Simulation summary

Calculations on AcIn(PO4)2 (space group No. 147) with r2SCAN meta-GGA yield an In 5s electron count per atom (filled states) of 0.5, a normalized first moment of the occupied In 5s projected density of states about the VBM of -6.28 eV, an In 5p electron count per atom (filled states) of 0.7, a normalized first moment of the occupied In 5p projected density of states about the VBM of -4.66 eV, an Ac 6d electron count per atom (filled states) of 1.0 and a normalized first moment of the occupied Ac 6d projected density of states about the VBM of -2.68 eV.
With HSE06 hybrid DFT, we obtain for RbLiUBr5 (space group No. 15) a calculated direct band gap of 3.04 eV.
With Stillinger-Weber (force field), we obtain for HgZn5S4Te2 (space group No. 8) a GH of 29.93 GPa, an isotropic Young's modulus in the Voigt–Reuss–Hill (VRH) scheme of 80.29 GPa, a Poisson's ratio νH in the Hill approximation of 0.341, a polycrystalline P-wave velocity of 4.829 km s⁻¹, an aggregate shear-wave velocity VS of 2.370 km s⁻¹ and an elastic-constant Debye temperature TD of 276.1 K.
With r²SCAN+rVV10, we obtain for OsPS (space group No. 14) a net magnetization of 0.00 μB per atom.
Calculations on Au3InGaSb (space group No. 11) with HSE06 hybrid DFT yield a calculated band gap of 0.00 eV.
Calculations on ScPtAg (space group Cmcm) with r2SCAN meta-GGA yield a N_3d(EF) of Sc in states/(eV·Sc atom) of 0.71, a N_5d(EF) of Pt in states/(eV·Pt atom) of 0.13 and a N_4d(EF) of Ag in states/(eV·Ag atom) of 0.034.
With r²SCAN shifted to the HSE06 gap, we obtain for NaCoZnH6 (space group No. 149) a direct optical absorption onset E_onset at 1 μm⁻¹ of 4.11 eV, a calculated absorption onset relative to the band gap of 1.12 eV, a direct optical absorption onset E_onset at 10 μm⁻¹ of 5.84 eV, an absorption coefficient at 589 nm from direct transitions of 0.00 per μm and an ideal solar cell efficiency for a 0.5 μm thick absorber with direct absorption only of 0.0 %.
Calculations on W5O12 (space group No. 39) with r2SCAN meta-GGA yield a net magnetization of 0.00 μB per atom.
With DFT (PBEsol), we obtain for wurtsalt ZnZrN2 (space group P3m1) (temperature: 300) a lattice thermal conductivity κl parallel to c at T = 300 K from Boltzmann transport calculations with the PBEsol functional of 6.72 W/mK.
Calculations on V on Zn's site in ZnBeSe2 (space group I-42d) with r²SCAN with HSE06 band edges yield an E_ZPL (electron capture, initial charge +1) of 2.14 eV, a reorganisation energy λ for electron capture by a centre of charge +1 of 0.35 eV, a mean phonon energy ħω for electron capture at q = +1 of 36 meV, a S (Huang–Rhys, lower bound) for e⁻ capture at q = +1 of 9.8, a classical electron capture barrier ΔEb (initial charge +1) of 2.26 eV and a luminescence band maximum for radiative capture of an electron by the defect with charge +1 of 1.79 eV.
With r2SCAN meta-GGA, we obtain for TiCrIrAl (space group No. 216) an imaginary dielectric function ε2 (interband only) at 3 eV of 20 and an imaginary dielectric function ε2 (interband only) at 5 eV of 11.
Calculations on CaLa8Ir4 (space group No. 12) with r2SCAN meta-GGA yield a ρλ along the worst axis of 43.1 ×10⁻¹⁶ Ω m².